Simulation summary

| Formula | Theory | Remark | Cahill-Pohl minimum thermal conductivity at room temperature [W m⁻¹ K⁻¹] | Glass-limit thermal conductivity from Cahill's formula for T ≫ Θ_D [W m⁻¹ K⁻¹] | Longitudinal speed of sound [km s⁻¹] | Transverse acoustic velocity [km s⁻¹] |
|---|---|---|---|---|---|---|
| amorphous Si₀.₅₆Mg₀.₃₂Al₀.₁₂O₁.₆₂ | r²SCAN+rVV10 | a learned potential made the glass | 1.2 | 1.4 | 6.37 | 3.59 |